Calculated properties

compound, symmetry, theory, remark, total spin moment [μB per formula unit]
LaSiTe3, R-3, r²SCAN, -, 0.00
tetragonal Li₂Sr₃Nb₄O₁₃, #139, r²SCAN, -, 0.00
tetragonal VRuTaO₆, #102, HLE17, another spin order may be lower, 0.95
α-antimony tribromide, -, r2SCAN+rVV10, -, 0.00
Na2AgMnCl6, P1, r2SCAN+U, -, 4.0
tetragonal BaCrNiAs₂, #119, TASK, doubtful, 2.00
tetragonal Zn₂PI, #122, r2SCAN+rVV10, -, 0.00
MnPtNi2, Pmmm, WC, another spin order may be lower, 4.99
tetragonal Fe₆GaMg, #123, HSE12s, doubtful: it relaxed to a cell whose proportions differ from the given one's by over 8%; another spin order may be lower, 18.17
orthorhombic CoCu, #65, vdW-DF-C09, another spin order may be lower, 1.50
FeAgSn4, I4/mcm, r²SCAN, -, 0.00
monoclinic RuCo₅O₈, #8, PBE+U, another spin order may be lower, 0.81
trigonal La₂NiSnS₆, #164, r2SCAN+rVV10, -, 0.00
orthorhombic TlCrO₃, #62, r2SCAN+U, -, 0.00
cubic RhBe₂Al, #225, r²SCAN, -, 0.00
hexagonal Na₂PtGe₃, #194, r²SCAN, -, 0.00
CrMnO4, Cmcm, mTASK, not the ground state, 5.00
rhombohedral Nb₂MnCo₃, #166, r²SCAN, -, 0.00
tetragonal VGeO₄, #82, DFT-LDA, -, 1.00
monoclinic Fe₃Co₂Pt₄, #12, BLYP, -, 13.44
orthorhombic VPdCuP₂, #62, r2SCAN+rVV10, the magnetic order is undecided, 0.00
tetragonal ScFeC₂, #129, r²SCAN, -, 0.00
Sc3CoAu2, P4/mmm, BLYP, other calculations of this phase find no net moment, 0.63
C36 Laves phase TaCo₂, -, r²SCAN, -, 2.71
orthorhombic perovskite ScVO₃, -, HSE, other calculations of this phase find no net moment, 2.0
tetragonal uranium nitride bromide, #129, HSE, -, 2.00
Ti2Ta3Mo4, I4/mmm, r²SCAN, -, 0.00
tetragonal zinc aluminum telluride, #82, r2SCANh, -, 0.00
orthorhombic NdMoN₃, #33, r²SCAN, 4f moments left out, 0.00
monoclinic Sc₂HCl₃, #12, r2SCAN+rVV10, -, 1.00
hexagonal SrMg₂Rh₃, #191, r²SCAN, -, 0.00
K2NiO2, Immm, r2SCAN+rVV10, -, 0.00